DFT results

| compound | space group | method | result |
|---|---|---|---|
| AlB2-type niobium diboride | No. 191 | SCAN | unit cell volume (3 atoms) 27.56 Å³; volume per atom 9.185 Å³ |
| Na₃Ca₂PaTe₆ | No. 12 | r2SCAN+rVV10 | volume of the unit cell 762.0 Å³; number of atoms in the cell 24; volume per atom 31.75 Å³ |
| HfSiC₂ | No. 156 | PET-MAD-S 1.6 (machine-learned potential) | unit cell volume 104.8 Å³; number of atoms in the cell 8 |
| Sn₂BiSbTe₅ | No. 160 | BEEF-vdW | cell volume (hexagonal axes, 27 atoms) 985.3 Å³ |
| gamma-zirconium monohydride | No. 131 | PET-MAD-S 1.6 (machine-learned potential) | unit cell volume 52.63 Å³; number of atoms in the cell 4; volume per atom 13.16 Å³ |
| Bi₂Sn₂O₅ | No. 4 | r2SCAN+rVV10 | cell volume V (72 atoms) 1193 Å³ |
| ZrS | P63mc | r2SCAN meta-GGA | volume of the conventional unit cell 87.04 Å³; number of formula units Z 2 |
| AgCuZnSnSe₄ | No. 1 | PET-OMat-S (machine-learned potential) | conventional cell volume 611.9 Å³; number of atoms in the cell 24 |
| Hf2SnGeO8 | Cmm2 | revPBE0 | unit cell volume 281.3 Å³; number of formula units Z 2 |
| MgZnS₂ | No. 33 | HSE06 hybrid DFT | volume of the unit cell (16 atoms) 341.3 Å³; volume per atom 21.33 Å³ |
| AgBi₂ | No. 164 | vdW-DF2 | unit-cell volume 99.35 Å³; number of atoms in the cell 3 |
| In₃GaSb₄ | No. 215 | r2SCAN meta-GGA | unit-cell volume 268.6 Å³; number of atoms in the cell 8 |
| Mg₂Hg₂SSe₃ | No. 156 | PET-OMAD-S (machine-learned potential) | cell volume 212.4 Å³; number of formula units Z 1 |
| fluorite-type PtAl2 | Fm-3m | r2SCAN meta-GGA | cell volume V 205.5 Å³; number of atoms in the cell 12 |
| rubidium azide | No. 123 | HSE06 hybrid DFT | conventional cell volume 80.83 Å³; number of atoms in the cell 4; volume per atom 20.21 Å³ |
| TiGe | No. 63 | r2SCAN meta-GGA | unit cell volume 127.8 Å³; number of atoms in the cell 8 |